First-principles data

K3NO3 (space group I4cm, no. 108) was studied in DFT (r2SCAN), where its CV at 50 K equals 59.5 J/(mol K), its CV at 100 K equals 106.4 J/(mol K), its CV at 200 K equals 135.8 J/(mol K), its CV at 298 K equals 147.0 J/(mol K), its CV at 600 K equals 162.4 J/(mol K) and its CV at 1000 K equals 169.4 J/(mol K).

Within r2SCAN+rVV10, GeSe (space group R-3m) is found to have a CV at 50 K of 18.6 J/(mol K), a CV at 100 K of 35.6 J/(mol K), a CV at 200 K of 45.4 J/(mol K), a CV at 298 K of 47.8 J/(mol K), a CV at 600 K of 49.4 J/(mol K) and a CV at 1000 K of 49.6 J/(mol K). In experiments on GeSe (Pnma), the heat capacity is 49.9 J/(mol K) (298 K).

Br6LiRb2Rh (space group P-3m1, no. 164) was studied in r2SCAN+rVV10, where its CV at 50 K equals 124 J/(mol K), its CV at 100 K equals 190 J/(mol K), its CV at 200 K equals 230 J/(mol K), its CV at 298 K equals 240 J/(mol K), its CV at 600 K equals 247 J/(mol K) and its CV at 1000 K equals 249 J/(mol K).

Within r2SCAN+rVV10, Au3TaTe4 (space group P-43m, no. 215) is found to have a CV at 50 K of 103.2 J/(mol K), a CV at 100 K of 160.0 J/(mol K), a CV at 200 K of 188.0 J/(mol K), a CV at 298 K of 194.4 J/(mol K), a CV at 600 K of 198.4 J/(mol K) and a CV at 1000 K of 199.2 J/(mol K).

Within r2SCAN+rVV10, C14H12Co3N2O12 (space group P-1, no. 2) is found to have a CV at 50 K of 69 J/(mol K), a CV at 100 K of 198 J/(mol K), a CV at 200 K of 374 J/(mol K), a CV at 298 K of 499 J/(mol K), a CV at 600 K of 744 J/(mol K) and a CV at 1000 K of 886 J/(mol K).

Hf2Ru3Sb2 (space group R3m, no. 160) was studied in DFT (r2SCAN), where its CV at 50 K equals 45.5 J/(mol K), its CV at 100 K equals 113.4 J/(mol K), its CV at 200 K equals 155.4 J/(mol K), its CV at 298 K equals 165.2 J/(mol K), its CV at 600 K equals 172.2 J/(mol K) and its CV at 1000 K equals 173.6 J/(mol K).

baddeleyite-type niobium(V) oxynitride (NbON) was studied in DFT (r2SCAN), where its CV at 50 K equals 3.9 J/(mol K), its CV at 100 K equals 16.2 J/(mol K), its CV at 200 K equals 39.3 J/(mol K), its CV at 298 K equals 52.8 J/(mol K), its CV at 600 K equals 67.8 J/(mol K) and its CV at 1000 K equals 72.0 J/(mol K).

Within r2SCAN+rVV10, C2H8Br3CuNO (space group P-1, no. 2) is found to have a CV at 50 K of 75 J/(mol K), a CV at 100 K of 125 J/(mol K), a CV at 200 K of 165 J/(mol K), a CV at 298 K of 192 J/(mol K), a CV at 600 K of 259 J/(mol K) and a CV at 1000 K of 312 J/(mol K).

BiCa2O5Zn (space group Cmc2_1, no. 36) was studied in DFT (r2SCAN), where its CV at 50 K equals 34.2 J/(mol K), its CV at 100 K equals 90.0 J/(mol K), its CV at 200 K equals 161.1 J/(mol K), its CV at 298 K equals 190.8 J/(mol K), its CV at 600 K equals 215.1 J/(mol K) and its CV at 1000 K equals 221.4 J/(mol K).

Within r2SCAN+rVV10, AgCuHgSnTe4 (space group I-4) is found to have a CV at 50 K of 104.8 J/(mol K), a CV at 100 K of 161.6 J/(mol K), a CV at 200 K of 188.0 J/(mol K), a CV at 298 K of 194.4 J/(mol K), a CV at 600 K of 198.4 J/(mol K) and a CV at 1000 K of 199.2 J/(mol K).

OSb2Sr2Zn2 (space group P6_3/mmc, no. 194) was studied in DFT (r2SCAN), where its CV at 50 K equals 65.8 J/(mol K), its CV at 100 K equals 121.1 J/(mol K), its CV at 200 K equals 155.4 J/(mol K), its CV at 298 K equals 165.2 J/(mol K), its CV at 600 K equals 172.2 J/(mol K) and its CV at 1000 K equals 173.6 J/(mol K).

Within r2SCAN+rVV10, As4MgSn2Zn (space group I-4, no. 82) is found to have a CV at 50 K of 64.0 J/(mol K), a CV at 100 K of 125.6 J/(mol K), a CV at 200 K of 173.6 J/(mol K), a CV at 298 K of 187.2 J/(mol K), a CV at 600 K of 196.0 J/(mol K) and a CV at 1000 K of 198.4 J/(mol K).

Within DFT (r2SCAN), ErBO3 (erbium borate) (space group C2/c, no. 15) is found to have a CV at 50 K of 11.0 J/(mol K), a CV at 100 K of 29.5 J/(mol K), a CV at 200 K of 58.0 J/(mol K), a CV at 298 K of 78.0 J/(mol K), a CV at 600 K of 107.0 J/(mol K) and a CV at 1000 K of 117.5 J/(mol K).

LuPt2Si2 (space group P4/nmm) was studied in DFT (r2SCAN), where its CV at 50 K equals 45.0 J/(mol K), its CV at 100 K equals 75.0 J/(mol K), its CV at 200 K equals 104.0 J/(mol K), its CV at 298 K equals 114.0 J/(mol K), its CV at 600 K equals 122.0 J/(mol K) and its CV at 1000 K equals 123.5 J/(mol K).

SrFe3O(PO4)3 (space group P21/m) was studied in r2SCAN+U, where its CV at 50 K equals 50 J/(mol K), its CV at 100 K equals 138 J/(mol K), its CV at 200 K equals 262 J/(mol K), its CV at 298 K equals 336 J/(mol K), its CV at 600 K equals 436 J/(mol K) and its CV at 1000 K equals 474 J/(mol K).

Within r2SCAN+rVV10, As4CdMgSn2 (space group I-4, no. 82) is found to have a CV at 50 K of 69.6 J/(mol K), a CV at 100 K of 129.6 J/(mol K), a CV at 200 K of 175.2 J/(mol K), a CV at 298 K of 188.0 J/(mol K), a CV at 600 K of 196.8 J/(mol K) and a CV at 1000 K of 198.4 J/(mol K).

PSY (space group Pnma, no. 62) was studied in DFT (r2SCAN), where its CV at 50 K equals 12.0 J/(mol K), its CV at 100 K equals 36.3 J/(mol K), its CV at 200 K equals 59.7 J/(mol K), its CV at 298 K equals 67.2 J/(mol K), its CV at 600 K equals 72.9 J/(mol K) and its CV at 1000 K equals 74.1 J/(mol K).

CrS6Ti2 (space group C2/m, no. 12) was studied in r2SCAN+rVV10, where its CV at 50 K equals 30.6 J/(mol K), its CV at 100 K equals 98.1 J/(mol K), its CV at 200 K equals 174.6 J/(mol K), its CV at 298 K equals 199.8 J/(mol K), its CV at 600 K equals 217.8 J/(mol K) and its CV at 1000 K equals 222.3 J/(mol K).

Within DFT (r2SCAN), Bi2Ca4O9 (space group P-3c1, no. 165) is found to have a CV at 50 K of 44 J/(mol K), a CV at 100 K of 126 J/(mol K), a CV at 200 K of 248 J/(mol K), a CV at 298 K of 303 J/(mol K), a CV at 600 K of 354 J/(mol K) and a CV at 1000 K of 366 J/(mol K).

LiZn(CO3)(OH) (space group Pmn2_1, no. 31) was studied in DFT (r2SCAN), where its CV at 50 K equals 21.6 J/(mol K), its CV at 100 K equals 52.0 J/(mol K), its CV at 200 K equals 92.8 J/(mol K), its CV at 298 K equals 119.2 J/(mol K), its CV at 600 K equals 160.0 J/(mol K) and its CV at 1000 K equals 179.2 J/(mol K).

Within r2SCAN+rVV10, 6H-rubidium magnesium trichloride (RbMgCl3) (space group P6_3/mmc, no. 194) is found to have a CV at 50 K of 48.5 J/(mol K), a CV at 100 K of 84.0 J/(mol K), a CV at 200 K of 110.0 J/(mol K), a CV at 298 K of 117.5 J/(mol K), a CV at 600 K of 123.0 J/(mol K) and a CV at 1000 K of 124.0 J/(mol K).

K2O11Sb4 (space group C2/m, no. 12) was studied in DFT (r2SCAN), where its CV at 50 K equals 70 J/(mol K), its CV at 100 K equals 144 J/(mol K), its CV at 200 K equals 253 J/(mol K), its CV at 298 K equals 318 J/(mol K), its CV at 600 K equals 389 J/(mol K) and its CV at 1000 K equals 411 J/(mol K).

CdMg2Te3 (space group Cc, no. 9) was studied in r2SCAN+rVV10, where its CV at 50 K equals 64.2 J/(mol K), its CV at 100 K equals 105.0 J/(mol K), its CV at 200 K equals 134.4 J/(mol K), its CV at 298 K equals 142.2 J/(mol K), its CV at 600 K equals 147.6 J/(mol K) and its CV at 1000 K equals 148.8 J/(mol K).

Within r2SCAN+rVV10, AsAuO2 (space group C2, no. 5) is found to have a CV at 50 K of 25.2 J/(mol K), a CV at 100 K of 43.6 J/(mol K), a CV at 200 K of 66.0 J/(mol K), a CV at 298 K of 78.4 J/(mol K), a CV at 600 K of 92.8 J/(mol K) and a CV at 1000 K of 96.8 J/(mol K).